Crystal	Symmetry	Theory	Remark	Result
Cd₂BeO₃	P4̄2₁m	r²SCAN	-	unit cell volume (Z = 4) 273.4 Å³
ScMnNiPt	F-43m	rMS-RPBEl	-	volume of the conventional unit cell (Z = 4) 246.7 Å³
SrAg2S2	I4/mmm	GGA-PBEsol	-	cell volume (Z = 2) 204.8 Å³; volume per atom 20.48 Å³
CaAgGa2Al2	P-3m1	r²SCAN	-	unit cell volume (6 atoms) 115.9 Å³; volume per atom 19.32 Å³
MgAg₂GeS₄	I4̄2m	r2SCAN+D3(BJ)	-	conventional cell volume (16 atoms) 352.3 Å³
Na₃BiO₃	I4̄3m	r²SCAN	-	conventional cell volume 886.5 Å³; number of formula units Z 8
(SCl₂)₂(I₂)	C2/m	rev-vdW-DF2	-	unit cell volume 499.0 Å³; number of formula units Z 2; volume per atom 31.19 Å³
Ge₂TeSe	R3m	r²SCAN	-	unit cell volume (hexagonal axes) 330.2 Å³; number of formula units Z 3
HfTaZnGa	I4̄m2	MS-B86bl	-	cell volume V 133.8 Å³; number of atoms in the cell 8
In₄AgAl₃	P4/mmm	HSE06	-	unit cell volume 170.6 Å³; number of atoms in the cell 8; volume per atom 21.33 Å³
Sc₆TeS₁₂	R3̄	GGA-PBEsol	-	conventional cell volume (hexagonal axes, 57 atoms) 1154 Å³
Hf₂TiCrN₄	P2/m	MACE-MPA-0 (machine-learned potential)	-	unit-cell volume (8 atoms) 83.34 Å³
rocksalt HfN	-	LAK	-	unit cell volume (Z = 4) 94.72 Å³
ZrSc₇Bi₄	I4̄2m	SOGGA	-	unit-cell volume (Z = 2) 565.3 Å³
TlFeS₂	C2/m	GGA-PBEsol	not the ground state; doubtful	unit-cell volume 331.9 Å³; number of formula units Z 4
CuHg₂F₈	C2/m	r²SCAN	-	volume of the conventional unit cell (Z = 2) 284.9 Å³